trigonal AgSnSeI (P3m1) by HSE06 with spin-orbit coupling => offset of the smallest direct gap above the band gap from the HSE06 hybrid functional with spin-orbit interaction 0.11 eV, valley splitting energy at the top of the valence band with the HSE06 hybrid functional 70 meV
Ba3S2F2 (R-3m) by HSE06 with spin-orbit coupling => offset of the smallest direct gap above the band gap from the HSE06 hybrid functional with spin-orbit interaction 0.15 eV